TlPm₂Te (Cmcm) by r2SCAN+rVV10 → unit cell volume 487.7 Å³, number of atoms in the cell 16
SnSi₆C₇ (R3m) by DFT (PBEsol) → unit cell volume (hexagonal axes) 466.1 Å³, number of atoms in the cell 42
Ga₄InAs₅ (I4̄) by GFN1-xTB (tight binding) → unit cell volume 483.7 Å³, number of formula units Z 2
PaCl₃ (Cmcm) by r2SCAN+rVV10 → unit cell volume 464.5 Å³, number of atoms in the cell 16
3R-copper aluminum oxide by SevenNet-l3i5 (machine-learned potential) → unit cell volume (hexagonal axes, Z = 3) 122.7 Å³, volume per atom 10.22 Å³
VF3 (R-3c) by SevenNet-l3i5 (machine-learned potential) → unit cell volume (hexagonal axes, 24 atoms) 332.0 Å³, volume per atom 13.83 Å³
TlRbSiSe₃ (P1) by r2SCAN+rVV10 → unit cell volume (12 atoms) 365.5 Å³
RbICl2 (P63/mmc) by MACE-MPA-0 (machine-learned potential) → unit cell volume 389.1 Å³, number of atoms in the cell 8, volume per atom 48.64 Å³
In₂Ni₅ (Cccm) by PET-OMat-S (machine-learned potential) → unit cell volume 381.8 Å³, number of formula units Z 4
GaBa₂Se₃ (Immm) by r2SCAN meta-GGA → unit cell volume 386.4 Å³, number of atoms in the cell 12
PdNi₂Li₂O₆ (C2/m) by r2SCAN+U → unit cell volume (Z = 2) 213.0 Å³
AlY₃Se₂ (Immm) by PET-MAD-S 1.6 (machine-learned potential) → unit cell volume 308.5 Å³, number of atoms in the cell 12
GeSb₂Se₂Te₂ (Imm2) by DFT-LDA → unit cell volume 398.6 Å³, number of formula units Z 2
CuSb (P6₃/mmc) by rev-vdW-DF2 → unit cell volume 78.32 Å³, number of atoms in the cell 4
CdIr₂Sc (Fm3̄m) by PET-MAD-S 1.6 (machine-learned potential) → unit cell volume 264.2 Å³, number of atoms in the cell 16, volume per atom 16.51 Å³
MgB₂C (Cmcm) by r2SCAN meta-GGA → unit cell volume 303.4 Å³, number of formula units Z 8, volume per atom 9.480 Å³